Calculated properties

ordered Zr<sub>2</sub>CoAs<sub>0.5</sub>P<sub>0.5</sub> (space group Pm) by r2SCAN -> cell volume V 137.6 Å³, number of atoms in the cell 8
ordered Sn<sub>0.5</sub>Ge<sub>0.5</sub>InN<sub>2</sub> (space group I-42m) by SevenNet-l3i5 (machine-learned potential) -> cell volume V (16 atoms) 248.3 Å³
NbNdCa<sub>2</sub>O<sub>6</sub> (space group R3) by r2SCAN -> cell volume V (hexagonal axes) 417.0 Å³, number of atoms in the cell 30
face-centered cubic cadmium by r2SCAN -> cell volume V (4 atoms) 85.87 Å³
TaVB4 (space group Immm) by r²SCAN+SOC -> cell volume V 102.1 Å³, number of formula units Z 2
La2Cu3Al (space group P63/mmc) by PBEsol -> cell volume V 223.3 Å³, number of atoms in the cell 12
PbTiO3 (space group Amm2) by MACE-MPA-0 (machine-learned potential) -> cell volume V (10 atoms) 131.1 Å³, volume per atom 13.11 Å³
TaAlCa<sub>2</sub>O<sub>6</sub> (space group R-3) by r2SCAN -> cell volume V (hexagonal axes) 333.3 Å³, number of formula units Z 3, volume per atom 11.11 Å³
A15 Nb3Si (space group Pm-3n) by PBE -> cell volume V 133.4 Å³, number of atoms in the cell 8, volume per atom 16.68 Å³
SrNa<sub>2</sub>GeS<sub>4</sub> (space group R3c) by optB88-vdW -> cell volume V (hexagonal axes) 3349 Å³, number of formula units Z 18, volume per atom 23.26 Å³
LuLiC (space group P-62m) by r2SCAN -> cell volume V 112.5 Å³, number of atoms in the cell 9
Lu5In3 (space group P63/mcm) by SCAN -> cell volume V 418.9 Å³, number of formula units Z 2, volume per atom 26.18 Å³
PbZr<sub>2</sub>C MAX phase by r2SCAN -> cell volume V 149.4 Å³, number of formula units Z 2, volume per atom 18.68 Å³
Ag4I3Br (space group Pm-3m) by PBEsol -> cell volume V 206.9 Å³, number of formula units Z 1
SrAg6Al4Ge2O12 (space group Cm) by r2SCAN -> cell volume V (50 atoms) 621.5 Å³, volume per atom 12.43 Å³
Ti4Mo3 (space group I4/mmm) by N12 -> cell volume V 222.4 Å³, number of formula units Z 2
IrPdNi2Si2 (space group P4mm) by vdW-DF3-opt2 -> cell volume V 74.81 Å³, number of atoms in the cell 6
Ag<sub>6</sub>Pd (space group R-3m) by PET-OMat-S (machine-learned potential) -> cell volume V (hexagonal axes, 21 atoms) 367.3 Å³
Sn<sub>2</sub>Cs<sub>2</sub>Cl<sub>3</sub>Br<sub>3</sub> (space group P-4m2) by PW91 -> cell volume V 389.9 Å³, number of formula units Z 1
CaPbF<sub>4</sub> (space group P4/mmm) by PBEsol -> cell volume V (Z = 1) 90.80 Å³, volume per atom 15.13 Å³
In<sub>4</sub>Zr<sub>5</sub> (space group P6<sub>3</sub>/mcm) by PBEsol -> cell volume V 389.9 Å³, number of atoms in the cell 18, volume per atom 21.66 Å³
Sn3Ge5 (space group P-43m) by GFN1-xTB (tight binding) -> cell volume V 216.8 Å³, number of formula units Z 1
Mo<sub>3</sub>Ta<sub>2</sub> (space group P4/mmm) by EAM (force field) -> cell volume V 164.7 Å³, number of atoms in the cell 10
Pt<sub>2</sub>Mg (space group Fd-3m) by PET-OMAD-S (machine-learned potential) -> cell volume V (24 atoms) 405.2 Å³, volume per atom 16.88 Å³